DFT results

* kesterite-type Cu₂ZnSiTe₄: r²SCAN r2SCAN high-frequency relative permittivity 11.05
* orthorhombic BeGeO₃ (Aem2, orthorhombic): r²SCAN r2SCAN high-frequency relative permittivity 2.85
* monoclinic NaSbO(O₂) (C2/m, monoclinic): r²SCAN r2SCAN high-frequency relative permittivity 3.52
* monoclinic Li₂MgTiO₄ (C2, monoclinic): r²SCAN r2SCAN high-frequency relative permittivity 4.32